First-principles data

## K3TlSc2O6 [C2/m]
DFT-r2SCAN results
hole mass (at 17° from a): 2.5 m_e
hole mass (along b): 3.1 m_e
hole mass (at 17° from the normal to the ab plane): 12 m_e

## K2LiPaO4 [P2/m]
DFT-r2SCAN results
hole mass (at 13° from a): 1.9 m_e
hole mass (along b): 4.8 m_e
hole mass (at 13° from the normal to the ab plane): 23 m_e

## Bi2NiHfO6 [P21/c]
r²SCAN+U results
hole mass (at 6° from the normal to the bc plane): 1.1 m_e
hole mass (along b): 2.1 m_e
hole mass (at 6° from c): 3.5 m_e

## Ag2ZnP2S6 [C2/c]
r²SCAN+rVV10 results
hole mass (along b): 1.1 m_e
hole mass (at 4° from the normal to the ab plane): 2.0 m_e
hole mass (at 4° from a): 2.6 m_e

## CuPdScO4 [Imma]
DFT-r2SCAN results
hole mass (along c): 4.7 m_e
hole mass (along b): 8.8 m_e
hole mass (along a): 9.3 m_e

## Sc2Te3 [Fddd]
r²SCAN+rVV10 results
hole mass (along c): 0.31 m_e
hole mass (along b): 0.33 m_e
hole mass (along a): 0.33 m_e

## CuPH2Se4 [P1]
DFT-r2SCAN results
hole mass (at 17° from [111]): 0.92 m_e
hole mass (at 15° from [1−11]): 1.8 m_e
hole mass (at 5° from [1−1−1]): 3.0 m_e

## Rb2NaVI6 [C2/m]
r²SCAN+U+rVV10 results
hole mass (at 17° from a): 0.86 m_e
hole mass (along b): 1.1 m_e
hole mass (at 17° from the normal to the ab plane): 6.8 m_e

## CsSbF6 [R-3]
DFT-r2SCAN results
hole mass (in the ab plane): 25 m_e

## ordered Hg0.5Cd0.5Br2 [P-4m2]
r²SCAN+rVV10 results
hole mass (in the ab plane): 1.5 m_e
hole mass (along c): 2.4 m_e

## AlAsBr6 [C2/m]
r²SCAN+rVV10 results
hole mass (at 4° from a): 2.0 m_e
hole mass (along b): 3.3 m_e
hole mass (at 4° from the normal to the ab plane): 13 m_e

## RbKHfO3 [C2/c]
DFT-r2SCAN results
hole mass (at 18° from c): 1.5 m_e
hole mass (at 18° from the normal to the bc plane): 5.9 m_e

## Tl3Ho2PuS6 [C2/m]
r²SCAN+rVV10 results
hole mass (along b): 30 m_e
hole mass (along a): 47 m_e

## NaLiTiS3 [P2_1/m]
DFT-r2SCAN results
hole mass (along b): 0.55 m_e
hole mass (at 8° from the normal to the ab plane): 0.77 m_e
hole mass (at 8° from a): 3.0 m_e

## Ba4AsPO [Cmcm]
r²SCAN+rVV10 results
hole mass (along a): 0.35 m_e
hole mass (along c): 0.36 m_e
hole mass (along b): 1.8 m_e

## Li6NI3 [I4/m]
DFT-r2SCAN results
hole mass (in the ab plane): 4.7 m_e
hole mass (along c): 5.7 m_e

## Rb2NdPuTe4 [P2/m]
r²SCAN+rVV10 results
hole mass (at 4° from a): 0.88 m_e
hole mass (along b): 3.2 m_e
hole mass (at 4° from the normal to the ab plane): 9.9 m_e

## NdBr2Cl [Cmcm]
r²SCAN+rVV10 results
hole mass (along c): 0.54 m_e
hole mass (along b): 3.5 m_e
hole mass (along a): 4.0 m_e

## C10H22Cl2N2O4 [P-1]
r²SCAN+rVV10 results
hole mass (at 19° from a): 3.9 m_e
hole mass (at 23° from [011]): 15 m_e
hole mass (at 13° from [11−1]): 48 m_e

## LiNiAsO4 [Imma]
r²SCAN+U results
hole mass (along b): 1.6 m_e
hole mass (along a): 2.1 m_e
hole mass (along c): 15 m_e

## BaPtF [R-3m]
DFT-r2SCAN results
hole mass (in the ab plane): 0.69 m_e

## demicheleite-(I) (BiSI)
r²SCAN+rVV10 results
hole mass (along c): 0.89 m_e
hole mass (along b): 1.4 m_e
hole mass (along a): 1.8 m_e

## C8H6F3IO6S [P-1]
r²SCAN+rVV10 results
hole mass (along a): 3.5 m_e
hole mass (at 2° from b): 15 m_e

## AuInSe2 [C2]
r²SCAN+rVV10 results
hole mass (at 8° from the normal to the bc plane): 0.84 m_e
hole mass (at 8° from c): 1.6 m_e
hole mass (along b): 4.6 m_e

## K3ErSb2O6 [P-3m1]
DFT-r2SCAN results
hole mass (in the ab plane): 1.2 m_e
hole mass (along c): 1.5 m_e

## HfNCl [R-3m]
r²SCAN+rVV10 results
hole mass (in the ab plane): 1.5 m_e
hole mass (along c): 0.82 m_e

## NaCd2PuO6 [R3]
DFT-r2SCAN results
hole mass (in the ab plane): 2.3 m_e
hole mass (along c): 2.2 m_e

## Li5MoO5 [C2/m]
r²SCAN+U results
hole mass (along b): 3.9 m_e
hole mass (at 12° from [10−1]): 34 m_e

## LiTl2US4 [P2/m]
DFT-r2SCAN results
hole mass (at 7° from the normal to the ab plane): 2.4 m_e
hole mass (along b): 14 m_e
hole mass (at 7° from a): 28 m_e

## MnPO3F·2H2O [P-1]
r²SCAN+U+rVV10 results
hole mass (at 6° from [01−1]): 4.5 m_e
hole mass (at 6° from a): 24 m_e

## Ca3Br5Cl [Cmmm]
r²SCAN+rVV10 results
hole mass (along a): 1.5 m_e
hole mass (along c): 2.2 m_e
hole mass (along b): 6.7 m_e

## TiSnO4 [I-4m2]
DFT-r2SCAN results
hole mass (in the ab plane): 4.4 m_e
hole mass (along c): 6.1 m_e